Simulation summary

Ru(0001) on CaWO4(001) (scheelite structure) was studied in r2SCAN+rVV10 with HSE06 band edges, where its φBn equals 1.41 eV.

A disordered solid solution of Ni0.625Zn0.375O (No. 225) was studied in r2SCAN+U, where its mixing energy equals 5.7 meV/atom, its mixing enthalpy interaction parameter equals 0.048 eV per shared site, its mass density equals 6.84 g/cm³ and its excess volume over the linear Vegard interpolation between end members equals 0.1 %.

Au2 Br1 Cl1 Rb4 (No. 10) was studied in r2SCAN+rVV10, where its distance to the convex hull equals 65 meV/atom, its E_coh equals 2.85 eV/atom, its mass density equals 4.54 g/cm³ and its formation energy with SOC equals -1.097 eV/atom.

Within r2SCAN+rVV10, B1 Fe1 Se3 (No. 62) is found to have a volume per atom of 34.2 A^3/atom.